DFT results

Formula & Symmetry & System & Theory & Mean isomer shift against InSb [mm/s] \\
\hline
Rh4InSb3 & No. 6 & Mössbauer hyperfine parameters of 121Sb & r²SCAN & 1.32 \\